* Hf2ZrCN2 (P-3m1): PBEsol unit cell volume 70.96 Å³, number of formula units Z 1
* ordered PbS0.5Se0.5 (P4/mmm): LAK unit cell volume (4 atoms) 118.9 Å³
* Sc2BN3 (P3m1): LAK unit cell volume 147.5 Å³, number of formula units Z 2
* PtRu (R-3m): LDA unit cell volume (hexagonal axes) 83.38 Å³, number of atoms in the cell 6
* NiSc (Pm-3m): PBEsol unit cell volume 30.47 Å³, number of formula units Z 1
* ordered BeAl0.5Ga0.5SiP3 (P1): PBEsol unit cell volume 212.0 Å³, number of atoms in the cell 12
* ordered Si0.5Sn0.5 (P3m1): SevenNet-l3i5 (machine-learned potential) unit cell volume (8 atoms) 225.2 Å³
* Heusler YPd2Pb (Fm-3m): r2SCAN unit cell volume 320.3 Å³, number of atoms in the cell 16
* GeSe2 (germanium diselenide) (C2/m): r2SCAN+rVV10 unit cell volume (Z = 12) 973.8 Å³, volume per atom 27.05 Å³
* Sn2GeO6 (Pbcn): HSE06 unit cell volume 390.2 Å³, number of atoms in the cell 36
* rock-salt hafnium nitride (Fm-3m): LDA unit cell volume 89.15 Å³, number of formula units Z 4
* K2WBr2Cl4 (I4/mmm): PBE unit cell volume 531.0 Å³, number of atoms in the cell 18